Computed values

r2SCAN gives Ti2SnN (R3m, #160) a unit-cell volume (hexagonal axes) of 171.3 Å³ and a number of atoms in the cell of 12.
LDA predicts that MoAl5 (P6_322, #182) has a volume of the conventional unit cell (12 atoms) of 177.6 Å³.